Computed values

tetragonal AgGaTe₂ (silver gallium telluride) (I4̄2d)
functional: PBEsol
remark: doubtful: differences from other cells or methods may come from unequal k-meshes, smearings or other settings
α_V/3 (300 K): 6.519 ppm/K
thermodynamic Grüneisen parameter γ_th at 300 K: 0.715
constant-pressure heat capacity at 300 K: 96.96 J/(mol K)
entropy at 298.15 K: 177.36 J/(mol K)
lab value: linear thermal expansion coefficient 4.2 10⁻⁶/K, standard entropy 186.8 J/(mol K) (298 K, EMF)